First-principles data

PdO2 (P6_3mc)
functional: r2SCAN+rVV10
convex hull distance ΔE_hull: 32 meV/atom
cohesion energy: 3.85 eV/atom
ρ: 6.82 g/cm³
observed: PdO2 (rutile, P42/mnm): density 7.44 g/cm³ (powder, pycnometric)

CaPtO3 (Cmcm)
functional: r2SCAN
√⟨u_a²⟩ of O at 298 K: 0.070 angstrom
b-axis RMS displacement of O at 298 K: 0.069 angstrom
square root of the c-axis mean-square displacement (MSD) of O at 298 K: 0.072 angstrom

Er4Rh7Sb6 (Im-3m)
functional: r2SCAN
Fermi velocity vF (rms): 0.34 ×10⁶ m/s
ω_log: 13 meV
root-mean-square phonon energy ħω_2 weighted by electron–phonon coupling: 14 meV
Eliashberg function moment 2∫ω α²F(ω) dω: 95 meV²
phonon energy at which the cumulative electron-phonon coupling λ(ω) reaches half its total: 12 meV
maximum phonon energy: 29 meV

C9H13Cl2CuN3 (P-1)
functional: r2SCAN+rVV10 shifted to the HSE06 gap
n(589 nm) at 34° from the b axis: 1.61
principal refractive index at 589 nm (30° from a): 1.85
index of refraction at 589 nm for light polarized 24° from the c-axis: 1.93

ScNbW4 (F-43m)
functional: r2SCAN
ε′(633 nm): 8.8
imaginary permittivity ε″ at 633 nm: 33

Nb2SnC MAX phase
functional: PBEsol
density of states N(E) averaged over approximately EF ± 0.2 eV: 0.438 states/eV per atom

Nb3B2 (P4/mbm), fluorine interstitial (F_{i})
functional: r2SCAN
single-atom fluorine binding energy in the host: -0.47 eV
lattice volume expansion due to a single fluorine interstitial: 9.1 Å³
change in total magnetic moment of the cell on adding one F atom: 0.00 μB

SrCa4O5 (C2/m), Li on Sr's site
functional: DD-RSH-CAM
remark: further charges may be stable
(0/-1) acceptor level above the valence band: 1.83 eV
(0/-1) acceptor level below the conduction band: 5.02 eV

Sr2IrPdAl4 (Amm2)
functional: r2SCAN
DOS(EF): 0.45 per eV per atom

alpha-CaH2, electron transport
functional: r2SCAN+SOC
absolute Seebeck coefficient S(T = 300 K) at doping level N = 1e+18 cm⁻³: -580 μV/K
absolute Seebeck coefficient S(T = 300 K) at doping level N = 1e+19 cm⁻³: -383 μV/K
absolute Seebeck coefficient S(T = 300 K) at doping level N = 1e+20 cm⁻³: -195 μV/K
absolute Seebeck coefficient S(T = 300 K) at doping level N = 1e+21 cm⁻³: -61 μV/K

La4Ge2AsCl (I4/mmm)
functional: HSE06
calculated band-gap energy: 0.00 eV

PtGeF6 (C2/m)
functional: r2SCAN+rVV10
convex hull distance ΔE_hull: 48 meV/atom
cohesion energy: 3.96 eV/atom
ρ: 6.22 g/cm³
E_form (SOC): -2.019 eV/atom

V3Te4Se2 (C2/m)
functional: r2SCAN+SOC
orbital moment μL of Se with magnetisation parallel to [203]: 0.001 μB

Dy3CuSnSe7 (P63)
functional: HSE06
remark: 4f levels left out
calculated min. direct gap: 1.91 eV
calculated band gap with SOC: 1.84 eV
calculated smallest direct gap including spin–orbit coupling (SOC): 1.84 eV

BaSb2B4O12 (C2/c)
functional: r2SCAN
one-dimensional r.m.s. amplitude of vibration of barium atoms at 298 K: 0.115 angstrom
one-dimensional r.m.s. amplitude of vibration of antimony atoms at 298 K: 0.061 angstrom
one-dimensional r.m.s. amplitude of vibration of boron atoms at 298 K: 0.078 angstrom
one-dimensional r.m.s. amplitude of vibration of oxygen atoms at 298 K: 0.092 angstrom

NiPdGe (P4/nmm)
functional: r2SCAN
ε′(633 nm): -1.7
imaginary permittivity ε″ at 633 nm: 18